First-principles data

crystal	symmetry	theory	result
tetragonal Zr<sub>2</sub>GeAsSeS	P-4m2, No. 115	DFT-LDA	unit cell volume 213.6 Å³; number of atoms in the cell 12
monoclinic HfZrTa<sub>2</sub>O<sub>8</sub>	Pm, No. 6	GGA-PBEsol	unit cell volume 130.8 Å³; number of formula units Z 1
hexagonal TaWCrC	P-6m2, No. 187	GGA-PBE	cell volume V 210.3 Å³; number of formula units Z 4
rhombohedral Y<sub>2</sub>Ge<sub>2</sub>NH	R3m, No. 160	r2SCAN meta-GGA	cell volume V (hexagonal axes, Z = 3) 319.9 Å³; volume per atom 17.77 Å³
orthorhombic Rb<sub>2</sub>PbTe<sub>2</sub>	Ibam, No. 72	GGA-PBEsol	volume of the conventional unit cell 909.2 Å³; number of atoms in the cell 20; volume per atom 45.46 Å³
monoclinic ZrTiSeTe<sub>3</sub>	Pm, No. 6	rev-vdW-DF2	cell volume V 162.0 Å³; number of formula units Z 1
cubic NbMnSb	F-43m, No. 216	r2SCAN meta-GGA	volume of the conventional unit cell 225.0 Å³; number of formula units Z 4
monoclinic CaMg<sub>5</sub>Ta<sub>2</sub>O<sub>2</sub>N<sub>6</sub>	Pm, No. 6	r2SCAN meta-GGA	conventional cell volume (16 atoms) 170.1 Å³
CoAuSn8	C222	GGA-PBE	unit cell volume (20 atoms) 499.6 Å³
orthorhombic GaB<sub>3</sub>N<sub>2</sub>As<sub>2</sub>	Pmm2, No. 25	DFT-LDA	unit cell volume (8 atoms) 105.7 Å³
monoclinic TaTiHf<sub>3</sub>NbSi<sub>4</sub>	Pm, No. 6	r2SCAN+D3(BJ)	cell volume V 164.5 Å³; number of formula units Z 1
double perovskite Sr<sub>2</sub>LuBiO<sub>6</sub>	-	GGA-PBE	cell volume V (Z = 2) 299.0 Å³; volume per atom 14.95 Å³